Mo3CoPt2Ni2 (Pmmm) / PBEsol+DMFT / electronic heat capacity coefficient γ: 27.208 mJ/(mol K²)
NiPt2(001) slab (I4/mmm), 22.0 Å thick film / PBEsol+DMFT / electronic heat capacity coefficient γ: 19.302 mJ/(mol K²)
corundum-type Ti2O3 (R-3c), +1.5% uniaxial strain along [1-100] / PBEsol+DMFT / electronic heat capacity coefficient γ: 6.265 mJ/(mol K²)
Mn4ZrHf (F-43m), [110] axis strained uniaxially by -0.5% / PBEsol+DMFT / electronic heat capacity coefficient γ: 53.352 mJ/(mol K²)
AlNi2Pt (I-4m2) / PBEsol+DMFT / electronic heat capacity coefficient γ: 16.052 mJ/(mol K²)
Zr3Ti3SiAs2 (P-62m) / PBEsol+DMFT / electronic heat capacity coefficient γ: 8.019 mJ/(mol K²)
CoIr2Fe (Pmmn), +1% (001) biaxial strain / PBEsol+DMFT / electronic heat capacity coefficient γ: 38.200 mJ/(mol K²)
AlInPt4Y2, slab model of the (10-10) surface, t ≈ 8 Å, outermost Pt atoms replaced with Co / PBEsol+DMFT / electronic heat capacity coefficient γ: 53.824 mJ/(mol K²)
SnAuRhSc (I-4m2) / PBEsol+DMFT / electronic heat capacity coefficient γ: 5.328 mJ/(mol K²)
Co2RuGeSi2 (Amm2), [001] axis strained uniaxially by +2% / PBEsol+DMFT / electronic heat capacity coefficient γ: 17.754 mJ/(mol K²)
AgPd3 (Pm-3m) / PBEsol+DMFT / electronic heat capacity coefficient γ: 10.876 mJ/(mol K²)
CuCa2F8(100) slab (C2/m), 13.3 Å thick film / PBEsol+DMFT / electronic heat capacity coefficient γ: 35.80 mJ/(mol K²)
NiCoY2 (P4/mmm) / PBEsol+DMFT / electronic heat capacity coefficient γ: 18.736 mJ/(mol K²)
Ta7Nb (P4/mmm) / PBEsol+DMFT / electronic heat capacity coefficient γ: 26.000 mJ/(mol K²)
Sn2Ru2Ba (I4/mmm) / PBEsol+DMFT / electronic heat capacity coefficient γ: 4.205 mJ/(mol K²)
PtNiGe4 (P2/m), superlattice period 1 + 1 / PBEsol+DMFT / electronic heat capacity coefficient γ: 5.694 mJ/(mol K²)